Computed values

crystal & theory & remark & calculated optical band gap (Tauc) [eV] & real part of the refractive index at 633 nm \\
\hline
amorphous silicon barium zirconium oxynitride (Ba/(Si+Ba+Zr) = 0.23, Zr/(Si+Ba+Zr) = 0.23, N/(N+O) = 0.4) & r2SCAN with HSE06's shift & a learned potential made the glass & 3.860 & 1.959 \\